Simulation summary

Compound & Space group & System & Theory & Remark & Result \\
\hline
AlCa$_2$IrO$_6$ & C2/m, No. 12 & - & DFT-PBEsol & doubtful & R(589 nm) 15.41 %; real refractive index (589 nm) 1.932; imaginary part of the refractive index at 589 nm 0.734; real refractive index (193 nm) 2.034; imaginary part of the refractive index at 193 nm 0.644 \\
Cu2InGaS4 & I-42m & holes & r2SCAN with spin–orbit coupling & The undoped crystal's own electrons and holes change the coefficient by 10 μV/K or more up to 10¹⁸ per cm³ at 600 K and up to 10¹⁹ at 900 K, and the second set's often at heavier doping and lower temperature too. Those values, of which some even have their sign reversed, hang on the gap, and on giving electrons and holes the same relaxation time. r2SCAN usually makes a gap too narrow. HSE06 gives these bands a gap of 1.42 eV & peak thermoelectric power factor per relaxation time at 300 K 14 ×10¹⁰ W/(m K² s); peak thermoelectric power factor per relaxation time at 600 K 44 ×10¹⁰ W/(m K² s); peak thermoelectric power factor per relaxation time at 900 K 72 ×10¹⁰ W/(m K² s) \\